DFT-PBE predicts that barium yttrium tantalate (Fm$\bar{3}$m, #225) has a unit cell volume (Z = 4) of 616.4 Å³.